We ran r2SCAN on Ni₄Ta₅P₄ (I4/m, #87) and found that its S11 + S12 at 0 K is 2.55 1/TPa, its S13 at 0 K is -1.10 1/TPa and its S33 at 0 K is 3.53 1/TPa.

When AlAg₂BSe₄ (I4̄, #82) is calculated with r2SCAN, the S11 + S12 at 0 K is 15.6 1/TPa, the S13 at 0 K is -11.4 1/TPa and the S33 at 0 K is 29.5 1/TPa.

When anti-K2NiF4-type Ca₄P₂O is calculated with r2SCAN, the S11 + S12 at 0 K is 6.57 1/TPa, the S13 at 0 K is -1.62 1/TPa and the S33 at 0 K is 8.64 1/TPa.